| formula | symmetry | method | remark | magnetic moment per formula unit [μB] |
|---|---|---|---|---|
| orthorhombic BaMn2O8 | Fddd, #70 | DFT-r2SCAN | - | 0.00 |
| CuRh2Zn | I-4m2 | DFT (LDA) | - | 0.00 |
| tetragonal RuSrO3 | I4/mcm, #140 | HSE06+D3(BJ)-ATM | - | 2.0 |
| tetragonal Al5Co4W | P4/mmm, #123 | BEEF-vdW | another spin order may be lower | 0.76 |
| orthorhombic Tc2Si | Pnma, #62 | DFT-r2SCAN | the magnetic order is undecided | 0.00 |
| Hg13In4As12Se36 | C2 | r2SCAN+rVV10 | - | 0.00 |
| tetragonal Pt5Co3 | P4/mmm, #123 | DFT-r2SCAN | - | 8.01 |
| NiNb2O6 | P42/mnm | DFT-HSE06 | - | 0.00 |
| monoclinic W3VP8 | Cm, #8 | DFT-r2SCAN | - | 0.56 |
| ZnAl2SnO6 | Cm | r2SCAN+rVV10 | - | 0.00 |
| orthorhombic Zn5Rb2As4 | Cmcm, #63 | DFT-r2SCAN | - | 0.00 |
| orthorhombic Ti2CdO5 | Cmcm, #63 | DFT-r2SCAN | - | 0.00 |
| CoNiGa2Ge | P3m1 | DFT-r2SCAN | - | 0.00 |
| rhombohedral FeMn3Hf2 | R-3m, #166 | DFT-PBEsol | other calculations of this phase find no net moment | 3.24 |
| LiMnPO4·3H2O | P31c | r2SCAN+U+rVV10 | the magnetic order is undecided | 0.00 |
| Cu2CoSnS4 | I-42m | revPBE | in its own antiferromagnetic order | 0.00 |
| orthorhombic Pt4VMnTi2 | Cmmm, #65 | PBEsol+SOC | doubtful; another spin order may be lower | 2.30 |
| rhombohedral As2FeAlO6 | R3m, #160 | LDA+U | another spin order may be lower | 5.0 |
| cubic ZrMgF6 | - | DFT-r2SCAN | - | 0.00 |
| cubic Sn13Fe4Ca3 | Pm-3n, #223 | DFT-r2SCAN | the magnetic order is undecided | 1.95 |
| monoclinic YNa3F7 | Cm, #8 | DFT-r2SCAN | - | 1.00 |
| γ-WAg2O4 | Fd-3m, #227 | DFT-HSE06 | - | 0.00 |
| tetragonal Ni2FeTi | P4/mmm, #123 | DFT-r2SCAN | - | 1.86 |
| Sc3Cr2Mn7 | C2 | DFT-r2SCAN | - | 0.00 |